{"formula": "BaMgAlGe2", "sg": "I-4m2, tetragonal", "xc": "DFT-r2SCAN", "N_5d(EF) of Ba in states/(eV·Ba atom)": 0.35, "N_3p(EF) of Al in states/(eV·Al atom)": 0.17, "N_4s(EF) of Ge in states/(eV·Ge atom)": 0.058, "N_4p(EF) of Ge in states/(eV·Ge atom)": 0.54}
{"formula": "ZrRh5Zn2", "sg": "I4/mmm, tetragonal", "xc": "DFT-r2SCAN", "N_4d(EF) of Zr in states/(eV·Zr atom)": 0.28, "N_4d(EF) of Rh in states/(eV·Rh atom)": 0.56, "N_3d(EF) of Zn in states/(eV·Zn atom)": 0.016}
{"formula": "IrPt3", "sg": "R-3m, rhombohedral", "xc": "DFT-r2SCAN", "N_5d(EF) of Ir in states/(eV·Ir atom)": 1.58, "N_5d(EF) of Pt in states/(eV·Pt atom)": 1.40}
{"formula": "WPt2Au", "sg": "P4/mmm, tetragonal", "xc": "DFT-r2SCAN", "N_5d(EF) of W in states/(eV·W atom)": 0.75, "N_5d(EF) of Pt in states/(eV·Pt atom)": 0.37, "N_5d(EF) of Au in states/(eV·Au atom)": 0.15}
{"formula": "Y4CNS2", "sg": "P-3m1, trigonal", "xc": "DFT-r2SCAN", "N_4d(EF) of Y in states/(eV·Y atom)": 0.45, "N_2p(EF) of C in states/(eV·C atom)": 0.033, "N_2p(EF) of N in states/(eV·N atom)": 0.046, "N_3p(EF) of S in states/(eV·S atom)": 0.042}
{"formula": "Tm2AlSi2", "sg": "Immm, orthorhombic", "xc": "DFT-r2SCAN", "N_5d(EF) of Tm in states/(eV·Tm atom)": 0.71, "N_3p(EF) of Al in states/(eV·Al atom)": 0.15, "N_3p(EF) of Si in states/(eV·Si atom)": 0.20}
{"formula": "NiCr7O12", "sg": "R3c, rhombohedral", "xc": "r²SCAN+U", "N_3d(EF) of Ni in states/(eV·Ni atom)": 0.26, "N_3d(EF) of Cr in states/(eV·Cr atom)": 0.37, "N_2p(EF) of O in states/(eV·O atom)": 0.18}
{"formula": "RaGdMn2O5", "sg": "P4/mmm, tetragonal", "xc": "r²SCAN+U", "N_6d(EF) of Ra in states/(eV·Ra atom)": 0.002, "N_5d(EF) of Gd in states/(eV·Gd atom)": 0.007, "N_4f(EF) of Gd in states/(eV·Gd atom)": 0.004, "N_3d(EF) of Mn in states/(eV·Mn atom)": 0.20, "N_2p(EF) of O in states/(eV·O atom)": 0.060}
{"formula": "WMnB", "sg": "C2/m, monoclinic", "xc": "DFT-r2SCAN", "N_5d(EF) of W in states/(eV·W atom)": 0.31, "N_3d(EF) of Mn in states/(eV·Mn atom)": 0.49, "N_2p(EF) of B in states/(eV·B atom)": 0.050}
{"formula": "Ni6Ga2H", "sg": "Fm-3m, cubic", "xc": "DFT-r2SCAN", "N_3d(EF) of Ni in states/(eV·Ni atom)": 0.89, "N_4s(EF) of Ga in states/(eV·Ga atom)": 0.079, "N_4p(EF) of Ga in states/(eV·Ga atom)": 0.13, "N_1s(EF) of H in states/(eV·H atom)": 0.011}
{"formula": "La3YCu4", "sg": "P4/mmm", "xc": "DFT-r2SCAN", "N_5d(EF) of La in states/(eV·La atom)": 0.94, "N_4f(EF) of La in states/(eV·La atom)": 0.12, "N_4d(EF) of Y in states/(eV·Y atom)": 0.77, "N_3d(EF) of Cu in states/(eV·Cu atom)": 0.11}
{"formula": "CaRu2Ge2", "sg": "I4/mmm, tetragonal", "xc": "DFT-r2SCAN", "N_3d(EF) of Ca in states/(eV·Ca atom)": 0.21, "N_4d(EF) of Ru in states/(eV·Ru atom)": 0.58, "N_4s(EF) of Ge in states/(eV·Ge atom)": 0.036, "N_4p(EF) of Ge in states/(eV·Ge atom)": 0.17}
{"formula": "MnFe2Zn6", "sg": "C2/m, monoclinic", "xc": "DFT-r2SCAN", "N_3d(EF) of Mn in states/(eV·Mn atom)": 0.41, "N_3d(EF) of Fe in states/(eV·Fe atom)": 0.52, "N_3d(EF) of Zn in states/(eV·Zn atom)": 0.007}
{"formula": "MgCuAl", "sg": "Amm2, orthorhombic", "xc": "DFT-r2SCAN", "N_3d(EF) of Cu in states/(eV·Cu atom)": 0.059, "N_3p(EF) of Al in states/(eV·Al atom)": 0.28}
{"formula": "Ba2CaYTe4", "sg": "P2/m, monoclinic", "xc": "r²SCAN+rVV10", "N_5d(EF) of Ba in states/(eV·Ba atom)": 0.45, "N_3d(EF) of Ca in states/(eV·Ca atom)": 0.18, "N_4d(EF) of Y in states/(eV·Y atom)": 0.89, "N_5s(EF) of Te in states/(eV·Te atom)": 0.002, "N_5p(EF) of Te in states/(eV·Te atom)": 0.038}
{"formula": "Sr3Pd2Pt7", "sg": "R-3m, rhombohedral", "xc": "DFT-r2SCAN", "N_4d(EF) of Sr in states/(eV·Sr atom)": 0.12, "N_4d(EF) of Pd in states/(eV·Pd atom)": 0.49, "N_5d(EF) of Pt in states/(eV·Pt atom)": 0.59}
{"formula": "HfIr2Cu", "sg": "P4/mmm, tetragonal", "xc": "DFT-r2SCAN", "N_5d(EF) of Hf in states/(eV·Hf atom)": 0.21, "N_5d(EF) of Ir in states/(eV·Ir atom)": 1.25, "N_3d(EF) of Cu in states/(eV·Cu atom)": 0.45}
{"formula": "Cr2ZnC", "sg": "P63/mmc, hexagonal", "xc": "DFT-r2SCAN", "N_3d(EF) of Cr in states/(eV·Cr atom)": 0.87, "N_3d(EF) of Zn in states/(eV·Zn atom)": 0.011, "N_2p(EF) of C in states/(eV·C atom)": 0.12}
{"formula": "Rb4U3PuSe8", "sg": "R-3m, rhombohedral", "xc": "r²SCAN+rVV10", "N_6d(EF) of U in states/(eV·U atom)": 0.066, "N_5f(EF) of U in states/(eV·U atom)": 0.35, "N_6d(EF) of Pu in states/(eV·Pu atom)": 0.050, "N_5f(EF) of Pu in states/(eV·Pu atom)": 1.53, "N_4p(EF) of Se in states/(eV·Se atom)": 0.019}
{"formula": "CoPd5P", "sg": "P4/mmm, tetragonal", "xc": "DFT-r2SCAN", "N_3d(EF) of Co in states/(eV·Co atom)": 0.27, "N_4d(EF) of Pd in states/(eV·Pd atom)": 0.17, "N_3p(EF) of P in states/(eV·P atom)": 0.30}
{"formula": "MnFeGe", "sg": "P-62m, hexagonal", "xc": "DFT-r2SCAN", "N_3d(EF) of Mn in states/(eV·Mn atom)": 0.26, "N_3d(EF) of Fe in states/(eV·Fe atom)": 1.31, "N_4s(EF) of Ge in states/(eV·Ge atom)": 0.019, "N_4p(EF) of Ge in states/(eV·Ge atom)": 0.15}
{"formula": "Zr3NiGe3", "sg": "C2/m, monoclinic", "xc": "DFT-r2SCAN", "N_4d(EF) of Zr in states/(eV·Zr atom)": 0.76, "N_3d(EF) of Ni in states/(eV·Ni atom)": 0.51, "N_4s(EF) of Ge in states/(eV·Ge atom)": 0.008, "N_4p(EF) of Ge in states/(eV·Ge atom)": 0.097}
{"formula": "Nb2V3W", "sg": "R-3m, rhombohedral", "xc": "DFT-r2SCAN", "N_4d(EF) of Nb in states/(eV·Nb atom)": 0.19, "N_3d(EF) of V in states/(eV·V atom)": 0.54, "N_5d(EF) of W in states/(eV·W atom)": 0.12}
{"formula": "Sr3Au2Ga4", "sg": "C2/m", "xc": "DFT-r2SCAN", "N_4d(EF) of Sr in states/(eV·Sr atom)": 0.37, "N_5d(EF) of Au in states/(eV·Au atom)": 0.085, "N_4s(EF) of Ga in states/(eV·Ga atom)": 0.031, "N_4p(EF) of Ga in states/(eV·Ga atom)": 0.60}
{"formula": "CaNiPtSi2", "sg": "I-4m2, tetragonal", "xc": "DFT-r2SCAN", "N_3d(EF) of Ca in states/(eV·Ca atom)": 0.35, "N_3d(EF) of Ni in states/(eV·Ni atom)": 0.79, "N_5d(EF) of Pt in states/(eV·Pt atom)": 0.44, "N_3p(EF) of Si in states/(eV·Si atom)": 0.40}
{"formula": "Y2Co5B4", "sg": "Fmmm, orthorhombic", "xc": "DFT-r2SCAN", "N_4d(EF) of Y in states/(eV·Y atom)": 0.36, "N_3d(EF) of Co in states/(eV·Co atom)": 0.36, "N_2p(EF) of B in states/(eV·B atom)": 0.11}
{"formula": "Ba5Pd2", "sg": "C2/c, monoclinic", "xc": "DFT-r2SCAN", "N_5d(EF) of Ba in states/(eV·Ba atom)": 0.72, "N_4d(EF) of Pd in states/(eV·Pd atom)": 0.062}
{"formula": "Ra2Am(BO3)2", "sg": "C2/m", "xc": "DFT-r2SCAN", "N_6d(EF) of Ra in states/(eV·Ra atom)": 0.007, "N_6d(EF) of Am in states/(eV·Am atom)": 0.004, "N_5f(EF) of Am in states/(eV·Am atom)": 0.60, "N_2p(EF) of B in states/(eV·B atom)": 0.001, "N_2p(EF) of O in states/(eV·O atom)": 0.005}
{"formula": "SrPd6Al4", "sg": "P-6m2, hexagonal", "xc": "DFT-r2SCAN", "N_4d(EF) of Sr in states/(eV·Sr atom)": 0.55, "N_4d(EF) of Pd in states/(eV·Pd atom)": 0.20, "N_3p(EF) of Al in states/(eV·Al atom)": 0.42}
{"formula": "Sc2Pt2In3Ge", "sg": "Cm, monoclinic", "xc": "DFT-r2SCAN", "N_3d(EF) of Sc in states/(eV·Sc atom)": 0.48, "N_5d(EF) of Pt in states/(eV·Pt atom)": 0.11, "N_5s(EF) of In in states/(eV·In atom)": 0.013, "N_5p(EF) of In in states/(eV·In atom)": 0.16, "N_4s(EF) of Ge in states/(eV·Ge atom)": 0.022, "N_4p(EF) of Ge in states/(eV·Ge atom)": 0.12}
{"formula": "PdAu2Al2", "sg": "Cmc21, orthorhombic", "xc": "DFT-r2SCAN", "N_4d(EF) of Pd in states/(eV·Pd atom)": 0.21, "N_5d(EF) of Au in states/(eV·Au atom)": 0.076, "N_3p(EF) of Al in states/(eV·Al atom)": 0.34}
{"formula": "YCoZn", "sg": "C2/m, monoclinic", "xc": "DFT-r2SCAN", "N_4d(EF) of Y in states/(eV·Y atom)": 0.68, "N_3d(EF) of Co in states/(eV·Co atom)": 0.48, "N_3d(EF) of Zn in states/(eV·Zn atom)": 0.008}